r2SCAN with HSE06 band edges gives Bi1 Cs1 F6 [R-3] (remark: only lower bounds) a p-type limit of E_F − E_V of 0.98 eV.
r2SCAN+rVV10 predicts that Ag1 H1 Se1 [Aem2] has a b-axis hole effective mass of 0.28 m0, a m_h* (∥ c) of 0.54 m0 and a hole effective mass along [100] of 1.0 m0.
the RPA on formation and cohesion (on r2SCAN's orbitals) predicts that Al1 C2 Nb4 [P63/mmc] has a RPA formation energy of -0.55 eV atom⁻¹ and a cohesive energy E_coh from ACFDT-RPA of 7.01 eV atom⁻¹.
r2SCAN+rVV10 predicts that Bi1 Lu3 Se2 [P-3m1] has a theoretical density of 10.24 g/cm3, a formation energy with respect to competing phases of 43 meV atom⁻¹, a cohesive energy (E_coh) of 5.11 eV atom⁻¹ and an electronic density of states at the Fermi level N(E_F) of 0.37 per eV per atom.
AMSET (on r2SCAN's bands) gives Ag2 O2 Sr1 [I41/amd] (light: 405, lifetime: 1, gap: HSE06, bands: semilocal) an electron mobility (μ_e) of the cell's absorber of 8.7 cm²/Vs and a μ_h in the photovoltaic cell of 4.0 cm²/Vs.
r²SCAN predicts that Ba1 Ge3 Ir1 [I4mm] has a ρλ figure of merit along the worst transport axis of 25.1 ×10⁻¹⁶ Ω m².
r²SCAN predicts that a random alloy of SrZrxSn1−xO3 (x = 0.125) [I4/mcm] (remark: The cell didn't keep the structure that is given, since the atoms of one kind of site moved 0.38 Å together and its atoms lie 0.29 Å (rms) from their sites, so its values are those of a distorted form) has an average Zr–O bond length of 2.08 Å and an average Sn–O bond length of 2.06 Å.
r2SCAN+rVV10 shifted to the HSE06 gap predicts that Cl6 Ga2 Hg1 Li2 [P-1] has a RI (long-wavelength limit) of 1.80, a clamped-ion dielectric permittivity ε(∞) of 3.22, a refractive index at a wavelength of 589 nm of 1.84, a birefringence Δn at long wavelengths of 0.050, a Δn at 589 nm of 0.066 and a V-number of 22.
HSE06 gives SrHg3Ti4O12 [R-3] a calculated min. direct gap of 3.51 eV.
r2SCAN and HSE06 predicts that Gd2 Ge2 O7 [P1] (remark: signs depend on the cell's orientation) has a piezoelectric strain constant d31 of -1.5 pC/N, a piezoelectric strain constant d32 of 2.6 pC/N, a piezoelectric strain constant d33 of -1.1 pC/N, a piezoelectric strain constant d34 of 4.6 pC/N, a piezoelectric strain constant d35 of -0.8 pC/N and a piezoelectric strain constant d36 of 3.0 pC/N.
LDA gives F1 I5 P3 Rh3 [P31m] a minimum optical phonon frequency ω_min at the Γ point (imaginary modes negative) of 39.93 cm^-1.
r²SCAN predicts that F5 Hg1 Mg1 Na1 [C2/c] has an electron effective mass m_e* along the b direction of 0.72 m0, a [10−1]-direction electron mass of 0.80 m0 and an electron mass 3° off the [101] direction of 0.94 m0.